DFT results

formula  space group  method  result
SnZr2H  I4/mcm, No. 140  r²SCAN  density 7.14 g/cc; energy relative to competing phases 7 meV per atom; E_coh per atom 4.87 eV/atom; electronic density of states at the Fermi level N(EF) 0.43 per eV per atom
Rb2OsO4  Cmc21  r²SCAN  density 5.59 g/cc; energy relative to competing phases -56 meV per atom; E_coh per atom 4.56 eV/atom
LaScIr4  F-43m  r²SCAN  density 14.71 g/cc; E_coh per atom 6.80 eV/atom; electronic density of states at the Fermi level N(EF) 0.47 per eV per atom
Al7Cu2Co  P4/mnc, No. 128  r²SCAN  density 4.36 g/cc; energy relative to competing phases 10 meV per atom; E_coh per atom 4.03 eV/atom; electronic density of states at the Fermi level N(EF) 0.25 per eV per atom